Computed values

rhombohedral Ti3Te5Se [#146] | optB88-vdW | DOS near E_F (about ±0.2 eV) 0.498 states/eV per atom
monoclinic Fe2Cu2Ge4O13 (100) surface [#11], top layer O, then half a layer of Ge, 2 O, half a layer of Ge, half a layer of Ge and Ge | r2SCAN+U | m_loc of the uppermost Fe sites 3.83 μB | m_loc of the uppermost Cu sites 0.66 μB
orthorhombic AlNa2Br5 [#63] | r2SCAN+rVV10 | heat of formation -1.4 eV per atom
monoclinic PdFe3As4 [#6] | r2SCAN | saturation magnetization 0.19 T | DOS spin polarization at E_F 56 %
Sr2MgAg3 [Cm] | r2SCAN | position of the reflectivity dip 720 nm | reflectivity at the bottom of the spectral dip 67 %
Rh2P [Fm-3m] | r2SCAN | nearest-neighbour Rh–P distance 2.38 Å
trigonal Ag4La2Ca3 [#164] | r2SCAN | electric field gradient V_zz at La 0.17 ×10²¹ V/m² | quadrupole asymmetry parameter for lanthanum 0.00 | absolute value of eQV_zz/h at the lanthanum nucleus 0.852 MHz | La NQR frequency ν_NQR (highest line) 0.182 MHz
tetragonal CuCoZr2Ge2 (112) surface [#122], spin-restricted | r2SCAN | specific surface energy 1.9 J/m²
rhombohedral AlGa3N3P [#160], biaxially strained by +2% in the (0001) plane, cell otherwise fixed | PBEsol | strain energy E_s 11.58 meV per atom | avg. in-plane stress (+ = tension) 6.874 GPa
monoclinic NpO5S [#15] | r2SCAN+U | electric field gradient V_zz at S 0.75 ×10²¹ V/m² | quadrupole asymmetry parameter for sulfur 0.96 | absolute value of eQV_zz/h at the sulfur nucleus 1.26 MHz | S NQR frequency ν_NQR (highest line) 0.722 MHz
Ba2Au4Ge3As [P-4m2] | r2SCAN | Ba 5d PDOS at E_F (states/eV/Ba atom) 0.45 | Au 5d PDOS at E_F (states/eV/Au atom) 0.15 | Ge 4s PDOS at E_F (states/eV/Ge atom) 0.045 | Ge 4p PDOS at E_F (states/eV/Ge atom) 0.63 | As 4s PDOS at E_F (states/eV/As atom) 0.051 | As 4p PDOS at E_F (states/eV/As atom) 0.43
monoclinic ZnBeSe2 [#8] | HSE06 | mean atomic volume 20 Å³ per atom
ZrO2/largely disordered PbRu interface, with 2 O/nm² at the interface | r2SCAN with HSE06 band edges (remark: a learned potential made the glass; doubtful) | p-type Schottky barrier height 3.303 eV
tetragonal NpBiCeN2 [#107] | r2SCAN | position of the reflectivity dip 480 nm | reflectivity at the bottom of the spectral dip 32 %
CaBi2SnO6 [R3], holes | HSE06 + SOC (remark: The holes are so heavy that they may hop rather than move in bands, which the calculation assumes) | S at carrier concentration 1e+18 cm⁻³ and T = 900 K 864 μV K⁻¹ | S at carrier concentration 1e+19 cm⁻³ and T = 900 K 666 μV K⁻¹ | S at carrier concentration 1e+20 cm⁻³ and T = 900 K 467 μV K⁻¹ | S at carrier concentration 1e+21 cm⁻³ and T = 900 K 269 μV K⁻¹
rhombohedral InY2C [#166] | r2SCAN | ⟨V_Bader⟩(Y) 16.3 Å3 | ⟨V_Bader⟩(In) 38.6 Å3 | ⟨V_Bader⟩(C) 20.3 Å3
orthorhombic PtRb2Te2 [#71] | HSE06 | calculated electronic band gap 1.7 eV
rhombohedral KZn2BO3Cl2 [#155], 300 K | r2SCAN | ω at 50% κ_ph accumulation (100 nm grains) 55 cm⁻¹ | ω at 90% κ_ph accumulation (100 nm grains) 166 cm⁻¹
triclinic Ga2MgTeSe3 [#1] | the study of doping limits (r2SCAN+rVV10, against HSE06's band edges) | E_F − E_V at the p-type doping limit 1.01 eV | n-type doping limit below the CBM 0.70 eV | min(n-type doping limit below CBM, p-type doping limit above VBM) 0.70 eV
MnRuIr2 [P4/mmm] | r2SCAN | ⟨V_Bader⟩(Mn) 9.2 Å3 | ⟨V_Bader⟩(Ru) 13.6 Å3 | ⟨V_Bader⟩(Ir) 16.1 Å3
cubic Pt3Hf3As4 [#220] | r2SCAN | ⟨V_Bader⟩(Hf) 13.5 Å3 | ⟨V_Bader⟩(Pt) 21.1 Å3 | ⟨V_Bader⟩(As) 19.7 Å3
hexagonal Os2Ca2I [#194] | r2SCAN+rVV10 | ε′(633 nm) 5.1 | ε_2 at 633 nm 5.1
rhombohedral SnSc2MgO6 [#146] | MACE-MPA-0 (machine-learned potential) | G_VRH 77.16 GPa | E_VRH 198.2 GPa | C11 273.9 GPa | C12 122.4 GPa | C13 91.10 GPa | C33 233.5 GPa
TiNb2AlC2 [P3m1] | PBEsol | bulk resistivity at room temperature 33 micro-ohm cm